DFT results

At the HSE06+D3 level, cubic BePo (No. 216) shows a volume per atom of 24 A^3/atom.
At the r²SCAN level, triclinic silver rhodium vanadium selenide Ag2RhV2Se6 (No. 2) shows a mean Bader charge on silver atoms of 0.30 e, a mean Bader charge on rhodium atoms of 0.32 e, a mean Bader charge on vanadium atoms of 1.40 e and a mean Bader charge on selenium atoms of -0.62 e.
At the HSE06 level, neutral tellurium on the beryllium site (Te_Be) in trigonal magnesium beryllium cadmium telluride Mg2BeCd3Te6 (No. 156) (48-atom cell) shows a mean radial shift ⟨Δr⟩ of the defect's first neighbours (negative if inward) of 0.377 Å and a maximum displacement of a host atom from its unrelaxed position of 0.421 Å.
According to r²SCAN, orthorhombic calcium magnesium chromium nitride Ca2MgCrN4 (No. 31) (remark: signs depend on the cell's orientation) has an ionic contribution to the clamped EO tensor element r33 of 1.24 pm/V, an ionic contribution to the clamped EO tensor element r23 of -0.08 pm/V, an ionic contribution to the clamped EO tensor element r51 of -0.20 pm/V, an ionic contribution to the clamped EO tensor element r42 of 0.34 pm/V and an ionic contribution to the clamped EO tensor element r13 of 0.21 pm/V.
At the HSE06 with spin–orbit coupling level, electrons in the conduction band of orthorhombic BiTa2O6F (No. 74) shows a Seebeck coefficient (1e+18 cm⁻³ doping, 900 K) of -671 μV K⁻¹, a Seebeck coefficient (1e+19 cm⁻³ doping, 900 K) of -474 μV K⁻¹, a Seebeck coefficient (1e+20 cm⁻³ doping, 900 K) of -285 μV K⁻¹ and a Seebeck coefficient (1e+21 cm⁻³ doping, 900 K) of -134 μV K⁻¹.
At the r2SCAN+rVV10 level, monoclinic SrSb2O4 (No. 12) (at 600 K) shows a lattice thermal conductivity κl in the b direction of 4.6 W/(m K).
According to r2SCAN+U, triclinic Eu2Co(SO4)2(TeO3)2 (No. 2) has a main component Vzz of the EFG tensor at S of 1.59 ×10²¹ V/m², a (Vxx − Vyy)/Vzz at the S site of 0.48, an absolute value of eQV_zz/h at the sulfur nucleus of 2.67 MHz and a highest NQR transition frequency for S of 1.39 MHz.
At the r²SCAN level, orthorhombic Y7O6F9 shows a crystallographic density Dx of 5.05 g/cm³, an E_hull (compound itself excluded from the hull) of 26 meV per atom and a cohesion energy of 6.67 eV/atom.
According to r²SCAN, tetragonal Ti5FeRu4 intermetallic (No. 123) has a magnetic moment per atom of 0.0 μB per atom.
According to LDA, rhombohedral gallium aluminum nitride Ga3Al4N7 (No. 160) has a calculated energy band gap of 2.7 eV.
According to r2SCAN shifted to the HSE06 gap, orthorhombic Ca3SeS2 (No. 71) has a static refractive index n(0) of 2.17, an ion-clamped dielectric constant of 4.70, a real refractive index (589 nm) of 2.26, a static electronic birefringence of 0.002, a double refraction for 589 nm light of 0.002 and an Abbe number Vd of 18.
At the r2SCAN+rVV10 shifted to the HSE06 gap level, tetragonal rubidium magnesium phosphide RbMgP (No. 129) shows a no(589 nm) of 2.68 and a c-axis refractive index at 589 nm of 2.62.
According to r²SCAN, tetragonal BaFe2AsP (No. 107) has a volume per atom of 20 A^3/atom.
At the r2SCAN+rVV10 level, CsGaS2-mC16 (No. 15) shows a me* (DOS) of 2.2 m₀, a 300 K effective density of conduction-band states NC of 8.2e+19 per cm³, a gap to the next-higher conduction band of 0.21 eV, a hole effective mass of 2.7 m₀, a m*_DOS,h of 4.6 m₀ and a valence band effective density of states Nv at 300 K of 2.5e+20 per cm³.
At the r2SCAN with spin–orbit coupling level, electrons in BaSi2O5 (Pnma) shows a Seebeck coefficient (1e+18 cm⁻³ doping, 300 K) of -403 μV K⁻¹, a Seebeck coefficient (1e+19 cm⁻³ doping, 300 K) of -212 μV K⁻¹ and a Seebeck coefficient (1e+20 cm⁻³ doping, 300 K) of -69 μV K⁻¹.
At the r2SCAN with HSE06 band edges level, Pr incorporated on the Ag sublattice in spinel AgIn5S8 (in the growth limit that most favours this defect) (remark: further charges may be stable) shows a formation energy with the Fermi level at midgap of -0.37 eV.
According to HSE06, tetragonal thallium osmium chloride Tl2OsCl6 (No. 139) has a calculated minimum direct band gap of 1.58 eV.
As measured, unstrained Mg2TiO4 (cubic, Fd-3m) has a refractive index of 1.959 (at 589 nm). According to HSE06+BSE, trigonal magnesium titanium oxide Mg2TiO4 (No. 164) (+1.5% shear strain between [1-100] and [0001]) has an exciton binding energy (lowest direct state) of 1.923 eV, a spectral position of the lowest-energy bright exciton of 4.444 eV and a BSE refractive index at 589 nm of 1.918.
At the r2SCAN shifted to the HSE06 gap level, monoclinic potassium sodium thallium fluoride K3Na2TlF6 (No. 12) shows a principal refractive index at 589 nm (axis inclined 38° to c) of 1.54, a refractive index n at 25° from [100] (λ = 589 nm) of 1.56 and a refractive index n along [010] at λ = 589 nm of 1.58.
At the r²SCAN level, orthorhombic cesium titanium selenide Cs2TiSe3 (No. 63) (+2% biaxial strain in the (010) plane, other dimensions held) (remark: without LO-TO splitting) shows a highest phonon wavenumber at q = 0 (without LO–TO splitting) of 353 cm⁻¹.
According to r2SCAN+rVV10, monoclinic francium plutonium sulfide Fr2Pu3S6 (No. 12) has a transport spin polarisation of 100 %.
Measurements on Ag (Fm-3m) find a resistivity of 1.61 μΩ cm (bulk). Measurements on Ag (fcc, Fm-3m) find a resistivity of 1.6 μΩ cm (293 K). At the r²SCAN level, hcp Ag (P63/mmc) shows a ρa(300 K) of 2.0 micro-ohm cm and an electrical resistivity along the c axis at 300 K of 1.9 micro-ohm cm.
At the r²SCAN level, trigonal potassium manganese ruthenium oxide KMnRuO6 (No. 149) shows a mn* parallel to the (001) plane of 4.1 m₀.
According to HSE06, arsenic on the sulfur site (As_S) in orthorhombic ScAsS3 (No. 62) (site 4c at 0.3 0.25 0.21) has a (+1/0) charge transition level above the VBM of 0.80 eV, a (+1/0) charge transition level below the CBM of 0.79 eV, a (0/-1) charge transition level above the VBM of 1.04 eV and a (0/-1) charge transition level below the CBM of 0.55 eV.